First-principles data

HSE06 predicts that Ca1 Li2 Si1 Te4 [I$\bar{4}$2m] has a calculated lowest direct bandgap of 1.12 eV.
r2SCAN predicts that V2NiGa [P4/mmm] has an unscreened Drude plasma energy of 4.33 eV, a lowest bare plasma energy over all polarisations of 4.05 eV, a first (lowest) plasmon energy of 17.19 eV, an α$_s$ (opaque sample) of 42 %, a fraction of daylight transmitted by a 10-nm-thick film of 20 % and a width of the photon-energy range with hyperbolic dispersion of 0.00 eV.
DD-r²SCANH with spin-orbit coupling gives F5RbTi [Imma] an excess of the smallest direct bandgap over the fundamental bandgap at the DD-r2SCANH level of 0.01 eV.
Experiment gives NiSb (P63/mmc) a formation enthalpy of -65.3 kJ/mol. r2SCAN predicts that breithauptite (NiSb) [P63/mmc] has a ΔE$_f$ of -0.3 eV atom⁻¹.